hexagonal Hf6CrAs2 (P-62m, hexagonal) by r2SCAN meta-GGA => N(EF) including spin-orbit coupling 0.56 per eV per atom
monoclinic Pt2Zn (P2/m, monoclinic) by r2SCAN meta-GGA => N(EF) including spin-orbit coupling 0.47 per eV per atom, cohesion energy calculated with SO coupling 4.35 eV atom⁻¹